Calculated properties

crystal & functional & remark & result \\
\hline
cubic TiN(100) on trigonal SrMg$_2$N$_2$(0001) & r2SCAN+rVV10 & this method failed a lab check: work of separation & work per unit area to separate the interface into two free surfaces 1.40 J m⁻² \\
orthorhombic Ru$_2$Si(010) on pyrochlore Gd$_2$Sn$_2$O$_7$(110) & r2SCAN+rVV10 & this method failed a lab check: work of separation & work per unit area to separate the interface into two free surfaces 1.21 J m⁻² \\
Tl(0001) bonded to TiO$_2$(110) (brookite type) & r2SCAN+rVV10 & this method failed a lab check: a work of adhesion's change between two substrates & reversible work per unit area to separate the interface into two free surfaces 0.61 J m⁻²; work of adhesion (capped at twice the metal surface energy) 0.61 J m⁻²; contact angle 72 ° \\
Pnna BiTaO4(010) on Pnna BiNbO4(010) & r2SCAN+rVV10 & - & work per unit area to separate the interface into two free surfaces 1.84 J m⁻²; d$_{min}$ (film–substrate) 2.14 Å; interface dipole (ID) 0.10 eV \\
tetragonal Ag$_2$BaGeS$_4$(110) on rhombohedral Ge$_4$As$_2$Te$_7$(0001) & r2SCAN+rVV10 & - & work per unit area to separate the interface into two free surfaces 0.45 J m⁻²; d$_{min}$ (film–substrate) 2.67 Å; interface dipole (ID) 0.33 eV \\
P4132 Nb3Al2C(110) on Fm-3m HgF2(110) & r2SCAN+rVV10 & this method failed a lab check: work of separation & work per unit area to separate the interface into two free surfaces 4.36 J m⁻² \\
hcp Tl(10-10) on hexagonal InN(10-10) & r2SCAN+rVV10 & this method failed a lab check: work of separation & work per unit area to separate the interface into two free surfaces 1.27 J m⁻² \\
CaCu5-type ThIr$_5$(10-10) on TiSi$_2$(001) [Cmcm] & r2SCAN+rVV10 & - & work per unit area to separate the interface into two free surfaces 4.34 J m⁻²; d$_{min}$ (film–substrate) 2.28 Å; CPD 1.10 eV \\